DFT results

formula & symmetry & theory & result \\
\hline
CsHg$_2$ & Imma & DFT (r2SCAN) & energy above the convex hull 0.0 meV per atom; E$_{coh}$ per atom 0.83 eV/atom; Fermi-level density of states 0.65 per eV per atom; bare Sommerfeld coefficient 4.59 mJ/(mol K²); density 7.71 g/cm^3; E$_{form}$ (SOC) -0.294 eV/atom \\
Ce2Mg17Ru4 & I-42m & DFT (r2SCAN) & energy above the convex hull 0.0 meV per atom; E$_{coh}$ per atom 2.90 eV/atom; Fermi-level density of states 0.44 per eV per atom; bare Sommerfeld coefficient 24.2 mJ/(mol K²); density 3.76 g/cm^3 \\
Au$_4$AlP$_{10}$ & R3m & DFT (r2SCAN) & energy above the convex hull 36 meV per atom; E$_{coh}$ per atom 3.59 eV/atom; Fermi-level density of states 0.27 per eV per atom; bare Sommerfeld coefficient 9.4 mJ/(mol K²); density 6.62 g/cm^3; E$_{form}$ (SOC) -0.190 eV/atom \\
LaSbTe & Pnma & r2SCAN+rVV10 & energy above the convex hull 0.0 meV per atom; E$_{coh}$ per atom 4.67 eV/atom; Fermi-level density of states 0.05 per eV per atom; bare Sommerfeld coefficient 0.39 mJ/(mol K²); density 6.87 g/cm^3; E$_{form}$ (SOC) -1.497 eV/atom \\
Ni3Cu4Zn2 & C2/m & DFT (r2SCAN) & energy above the convex hull 47 meV per atom; E$_{coh}$ per atom 3.67 eV/atom; Fermi-level density of states 0.51 per eV per atom; bare Sommerfeld coefficient 10.80 mJ/(mol K²); density 9.09 g/cm^3 \\
V2FeGe & Ama2 & DFT (r2SCAN) & energy above the convex hull 70 meV per atom; E$_{coh}$ per atom 4.72 eV/atom; Fermi-level density of states 0.58 per eV per atom; bare Sommerfeld coefficient 5.48 mJ/(mol K²); density 7.52 g/cm^3 \\
Pt9ZnIn2 & P4/mmm & DFT (r2SCAN) & energy above the convex hull 5 meV per atom; E$_{coh}$ per atom 5.19 eV/atom; Fermi-level density of states 0.76 per eV per atom; bare Sommerfeld coefficient 21.5 mJ/(mol K²); density 18.07 g/cm^3; E$_{form}$ (SOC) -0.375 eV/atom \\
Sr$_3$Zn$_4$Al$_2$ & C2/m & DFT (r2SCAN) & energy above the convex hull 19 meV per atom; E$_{coh}$ per atom 2.31 eV/atom; Fermi-level density of states 0.51 per eV per atom; bare Sommerfeld coefficient 10.89 mJ/(mol K²); density 4.27 g/cm^3 \\
Ba$_3$Au$_2$Zn$_3$ & Cmcm & DFT (r2SCAN) & energy above the convex hull 36 meV per atom; E$_{coh}$ per atom 2.65 eV/atom; Fermi-level density of states 0.74 per eV per atom; bare Sommerfeld coefficient 14.00 mJ/(mol K²); density 6.95 g/cm^3; E$_{form}$ (SOC) -0.488 eV/atom \\
Pd$_8$Se & P$\bar{6}$2m & DFT (r2SCAN) & energy above the convex hull 122 meV per atom; E$_{coh}$ per atom 3.90 eV/atom; Fermi-level density of states 1.11 per eV per atom; bare Sommerfeld coefficient 23.49 mJ/(mol K²); density 11.18 g/cm^3 \\
NiZr2Se4 & C2/m & DFT (r2SCAN) & energy above the convex hull 99 meV per atom; E$_{coh}$ per atom 4.99 eV/atom; Fermi-level density of states 0.27 per eV per atom; bare Sommerfeld coefficient 4.48 mJ/(mol K²); density 6.31 g/cm^3 \\
Y6Mg5Sn & Cmmm & DFT (r2SCAN) & energy above the convex hull 25 meV per atom; E$_{coh}$ per atom 3.30 eV/atom; Fermi-level density of states 0.88 per eV per atom; bare Sommerfeld coefficient 25.0 mJ/(mol K²); density 3.94 g/cm^3; E$_{form}$ (SOC) -0.254 eV/atom \\
Ti$_3$Bi$_2$ & R$\bar{3}$m & DFT (r2SCAN) & energy above the convex hull 20 meV per atom; E$_{coh}$ per atom 3.96 eV/atom; Fermi-level density of states 0.52 per eV per atom; bare Sommerfeld coefficient 6.15 mJ/(mol K²); density 8.65 g/cm^3; E$_{form}$ (SOC) -0.199 eV/atom \\
Sc$_6$PdIn$_2$ & P$\bar{6}$2m & DFT (r2SCAN) & energy above the convex hull 20 meV per atom; E$_{coh}$ per atom 4.19 eV/atom; Fermi-level density of states 0.67 per eV per atom; bare Sommerfeld coefficient 14.13 mJ/(mol K²); density 4.91 g/cm^3 \\
Sr$_2$Ca$_5$Ni$_2$ & Cmce & DFT (r2SCAN) & energy above the convex hull 57 meV per atom; E$_{coh}$ per atom 2.59 eV/atom; Fermi-level density of states 0.64 per eV per atom; bare Sommerfeld coefficient 13.59 mJ/(mol K²); density 2.57 g/cm^3 \\
LiRh$_3$ & Imm2 & DFT (r2SCAN) & energy above the convex hull 0.0 meV per atom; E$_{coh}$ per atom 4.61 eV/atom; Fermi-level density of states 0.80 per eV per atom; bare Sommerfeld coefficient 7.52 mJ/(mol K²); density 9.91 g/cm^3 \\
Sr2AgBi2 & C2/m & r2SCAN+rVV10 & energy above the convex hull 71 meV per atom; E$_{coh}$ per atom 3.20 eV/atom; Fermi-level density of states 0.14 per eV per atom; bare Sommerfeld coefficient 1.65 mJ/(mol K²); density 7.28 g/cm^3; E$_{form}$ (SOC) -0.752 eV/atom \\
Zr$_5$SnSi$_2$ & I4/mcm & DFT (r2SCAN) & energy above the convex hull 13 meV per atom; E$_{coh}$ per atom 5.93 eV/atom; Fermi-level density of states 0.80 per eV per atom; bare Sommerfeld coefficient 15.04 mJ/(mol K²); density 6.44 g/cm^3; E$_{form}$ (SOC) -0.797 eV/atom \\
Pt$_8$Cu$_2$In & C2/m & DFT (r2SCAN) & energy above the convex hull 47 meV per atom; E$_{coh}$ per atom 5.26 eV/atom; Fermi-level density of states 0.70 per eV per atom; bare Sommerfeld coefficient 18.1 mJ/(mol K²); density 18.09 g/cm^3; E$_{form}$ (SOC) -0.186 eV/atom \\
Hf$_4$CoCu & P4/mmm & DFT (r2SCAN) & energy above the convex hull 27 meV per atom; E$_{coh}$ per atom 5.87 eV/atom; Fermi-level density of states 0.65 per eV per atom; bare Sommerfeld coefficient 9.24 mJ/(mol K²); density 12.71 g/cm^3; E$_{form}$ (SOC) -0.194 eV/atom \\
CrNiAs$_2$ & Pnnm & DFT (r2SCAN) & energy above the convex hull 57 meV per atom; E$_{coh}$ per atom 3.77 eV/atom; Fermi-level density of states 0.47 per eV per atom; bare Sommerfeld coefficient 4.40 mJ/(mol K²); density 6.98 g/cm^3 \\
Ag$_5$PSe$_6$ & C2/m & DFT (r2SCAN) & energy above the convex hull 100 meV per atom; E$_{coh}$ per atom 2.79 eV/atom; Fermi-level density of states 0.44 per eV per atom; bare Sommerfeld coefficient 12.4 mJ/(mol K²); density 7.00 g/cm^3 \\
CaCu$_3$Se$_3$ & R$\bar{3}$ & DFT (r2SCAN) & energy above the convex hull 47 meV per atom; E$_{coh}$ per atom 3.80 eV/atom; Fermi-level density of states 0.58 per eV per atom; bare Sommerfeld coefficient 9.52 mJ/(mol K²); density 5.48 g/cm^3 \\
MgGa$_6$ & P4/nbm & DFT (r2SCAN) & energy above the convex hull 61 meV per atom; E$_{coh}$ per atom 2.69 eV/atom; Fermi-level density of states 0.31 per eV per atom; bare Sommerfeld coefficient 5.11 mJ/(mol K²); density 5.61 g/cm^3 \\